Calculated properties

Al2Si2O7 (space group C2/c) was studied in r²SCAN, where its bulk modulus K equals 146 GPa.
Within r2SCAN+rVV10, orthorhombic SiAs2 (space group Pbam) (at 600 K) is found to have an a-axis phonon thermal conductivity κph of 2.6 W/mK, a κ_lat (b axis) of 0.87 W/mK and a κL along c of 19 W/mK.
Cs2PtF6 (cesium hexafluoroplatinate(IV)) (space group P-3m1) (+2.25% shear strain between [1-100] and [11-20]) was studied in r²SCAN, where its strain energy equals 0.408 meV per atom and its shear stress τ equals 0.317 GPa.
Within PBEsol, VAg3Cu2 (space group P4/mmm) (remark: not the ground state; doubtful) is found to have a frequency of the lowest Γ-point optical mode (negative values denote imaginary frequencies) of 69.08 cm^-1.